Simulation summary

Na2LiInI4 [Cmcm]; r²SCAN+rVV10; nearest-neighbour bond length d(Li–I) 2.71 Å; nearest-neighbour bond length d(Na–I) 3.12 Å; nearest-neighbour bond length d(In–I) 3.51 Å
Pt5Ni7 [Pmmm]; r²SCAN; volume magnetization μ0M 0.61 T; spin polarization P at the Fermi energy -73 %